We ran r2SCAN meta-GGA on cubic Sn2K2O3 and found that its hydrogenic acceptor ionization energy EA is 51.5 meV, its effective Bohr radius of a hydrogenic acceptor is 15.8 Å, its shallow-donor binding energy in the hydrogenic effective-mass approximation is 240.1 meV, its donor Bohr radius is 3.4 Å and its static dielectric constant for point-charge screening is 8.9.